DFT results

According to SG4, copper aluminum disulfide (Pmn2₁) has a volume of the unit cell of 144.5 Å³ and a number of atoms in the cell of 8.
According to PBEsol, Ni₆Si₂Ge (P6̄) has a volume of the unit cell of 99.15 Å³ and a number of formula units Z of 1.
According to r²SCAN, KZr2ON2 (P3m1) has a volume of the unit cell (Z = 1) of 83.10 Å³.
At the r²SCAN level, ordered Cs₀.₈K₀.₂Au (P4/mmm) shows a volume of the unit cell (10 atoms) of 371.2 Å³.
At the r²SCAN+rVV10 level, spodumene (LiAlSi₂O₆) shows a volume of the unit cell of 386.8 Å³ and a number of formula units Z of 4.
At the PET-OMAD-S (machine-learned potential) level, A15 niobium-germanium shows a volume of the unit cell of 133.2 Å³, a number of atoms in the cell of 8 and a volume per atom of 16.65 Å³.
According to r²SCAN, Sc₃CuAl₃Ge₂ (P6̄2m) has a volume of the unit cell (Z = 1) of 154.4 Å³.
At the HSE12s level, NbTaW₂Si₂ (Fmm2) shows a volume of the unit cell (24 atoms) of 361.6 Å³ and a volume per atom of 15.07 Å³.